Computed values

WTaAs3 [No. 12], (100) slab, 22.1 Å film
functional: r²SCAN
specific surface energy: 0.67 J/m^2

ThAl4C4 [I4/m]
functional: HSE06
calculated minimum direct band gap: 0.83 eV
calculated band-gap energy (incl. SOC): 0.36 eV
calculated smallest same-k valence-to-conduction gap with SOC: 0.83 eV

La2Pd3ZnSb4 [No. 115]
functional: r²SCAN
N(E_F) with SOC: 0.27 per eV per atom

CuWO4 [No. 2]
functional: r2SCAN shifted to the HSE06 gap
lowest photon energy with direct absorption coefficient α_dir ≥ 1 μm⁻¹: 3.93 eV
calculated E_onset − E_g: 0.03 eV
lowest photon energy with direct absorption coefficient α_dir ≥ 10 μm⁻¹: 4.01 eV
absorption coefficient at 589 nm from direct transitions: 0.00 per μm
theoretical maximum power conversion efficiency of a 0.5 μm thick solar cell from direct absorption: 0.1 %

Sr2ZnO2Cl2 [No. 139]
functional: r²SCAN
electric field gradient (EFG) V_zz at strontium nuclei: 0.44 ×10²¹ V/m²
EFG asymmetry (Sr): 0.00
abs(C_Q) for Sr: 3.25 MHz
highest ν_NQR(Sr): 0.542 MHz
electric field gradient (EFG) V_zz at zinc nuclei: 14.9 ×10²¹ V/m²
EFG asymmetry (Zn): 0.00

Bi2SbTe [R-3m]
functional: r2SCAN+rVV10
N(E_F) with SOC: 0.60 per eV per atom

AgCuIn2Sn2S8 [Imm2], electrons
functional: HSE06 with spin–orbit coupling
S at carrier concentration 1e+18 cm⁻³ and T = 300 K: -293 μV/K
S at carrier concentration 1e+19 cm⁻³ and T = 300 K: -123 μV/K
S at carrier concentration 1e+20 cm⁻³ and T = 300 K: -66 μV/K

RbAu2AsS4 [No. 23], (100) slab, 9.3 Å film
functional: HSE06
mean distance to the closest neighbouring atom: 2.379 Å
height difference between the highest and lowest nuclei in the film: 9.217 Å
minimum nearest-neighbour distance: 2.188 Å

BaPtGe [Pnma]
functional: r²SCAN
mean net atomic charge of Ba from Bader analysis: 1.32 e
mean net atomic charge of Pt from Bader analysis: -1.09 e
mean net atomic charge of Ge from Bader analysis: -0.23 e

Zr2NbFe2 [Immm]
functional: HSE06
density of states within about 0.2 eV of the Fermi energy: 0.676 states/eV per atom

HfPdIn [No. 189]
functional: r²SCAN
DOS(E_F): 0.37 per eV per atom

BaMnCl4 [No. 141]
functional: r2SCAN+U+rVV10
Neel temperature: 2.5 K
T_MF: 3.3 K
Weiss constant θ: -3.3 K
magnon bandwidth: 0.34 meV
highest magnon speed: 0.29 km/s
minimum spin-wave velocity: 0.17 km/s

Mn3Ni3AsP2 [P-62m]
functional: r²SCAN
magnetic moment: 0.00 μB/atom

Sr2Pd3Ag [No. 194]
functional: r²SCAN
abs(C_Q) for Pd: 174 MHz
highest ν_NQR(Pd): 51.8 MHz
electric field gradient (EFG) V_zz at silver nuclei: -13.1 ×10²¹ V/m²
EFG asymmetry (Ag): 0.00

carbon sitting on arsenic or phosphorus sites where the In0.5Ga0.5P layer meets the underlying GaAs(001), 1.56×10¹⁴ per cm²
functional: r²SCAN
E_seg (relative to bulk GaAs): -0.01 eV
E_seg (relative to bulk In0.5Ga0.5P): -0.20 eV
impurity energy difference (In0.5Ga0.5P bulk minus GaAs bulk): 0.19 eV

TiFe2Co2Au [No. 44], +2% biaxial strain in the (001) plane
functional: CHGNet 0.3.0 (machine-learned potential)
remark: without LO-TO splitting
ω_max(Γ): 257 1/cm